DFT results

CdBeTe2 (Pna21) was studied in r2SCAN+rVV10, where its bulk modulus equals 50.7 GPa. BaCaLa2Co (P4/mmm) was studied in r2SCAN, where its bulk modulus equals 18.5 GPa. NiRhTi2 (P4/mmm, No. 123) was studied in r2SCAN, where its bulk modulus equals 183 GPa. CaVOS2 (C2/m) was studied in r2SCAN, where its bulk modulus equals 89.9 GPa. Within r2SCAN, V6CrAl (Amm2) is found to have a bulk modulus of 139 GPa. CaWON2 (P1) was studied in r2SCAN, where its bulk modulus equals 147 GPa. Al5BaInSr4 (P-6m2, No. 187) was studied in r2SCAN, where its bulk modulus equals 34.1 GPa. Within r2SCAN, Bi3CuO6 (Cmc21, No. 36) is found to have a bulk modulus of 88.3 GPa.